Simulation summary

Within PBE+D3(BJ), SnZrS₄ (P3m1) is found to have a unit cell volume of 134.2 Å³ and a number of formula units Z of 1.
Hg4S3Te (Pm) was studied in r²SCAN, where its unit cell volume equals 226.0 Å³ and its number of atoms in the cell equals 8.
Within SevenNet-0 (machine-learned potential), Sn₃Ag₄Ba₂P (P-4m2) is found to have a unit cell volume (10 atoms) of 264.6 Å³.
LiNa₅C₆ (Imm2) was studied in PET-OMat-S (machine-learned potential), where its unit cell volume equals 411.6 Å³ and its number of formula units Z equals 2.
ZrAl₂BaO₆ (I-42m) was studied in SevenNet-0 (machine-learned potential), where its unit cell volume (Z = 2) equals 221.2 Å³ and its volume per atom equals 11.06 Å³.
ZnCu₂Zr (Fm-3m) was studied in rMS-RPBEl, where its unit cell volume equals 235.5 Å³, its number of atoms in the cell equals 16 and its volume per atom equals 14.72 Å³.
NbIn₃O₄ (Imm2) was studied in GGA-PBEsol, where its unit cell volume equals 296.1 Å³ and its number of atoms in the cell equals 16.
rock salt NiO was studied in GGA-PBE (remark: not the ground state), where its unit cell volume (8 atoms) equals 74.25 Å³.
GaAlIn₂P₃As (Cm) was studied in mBEEF, where its unit cell volume (16 atoms) equals 378.0 Å³.
Within AM05, TaZrBa₂O₆ (Fm-3m) is found to have a unit cell volume of 564.0 Å³, a number of formula units Z of 4 and a volume per atom of 14.10 Å³.
Within r²SCAN, Ca6FeN5 (Pbcm) is found to have a unit cell volume of 814.1 Å³ and a number of formula units Z of 4.
Sc₆SbSe₅ (C2/m) was studied in r²SCAN, where its unit cell volume equals 511.1 Å³ and its number of formula units Z equals 2.
Within r²SCAN+rVV10, Nb₂ZrSbTe₆ (I4/mmm) is found to have a unit cell volume (40 atoms) of 990.0 Å³.
In₂AlN₃ (P-3m1) was studied in GGA-PBE, where its unit cell volume equals 68.73 Å³ and its number of atoms in the cell equals 6.
Within GGA-PBEsol, NbW7 (P4/mmm) is found to have a unit cell volume (8 atoms) of 126.9 Å³.
Y2Si (P-31m) was studied in r²SCAN, where its unit cell volume (72 atoms) equals 1875 Å³.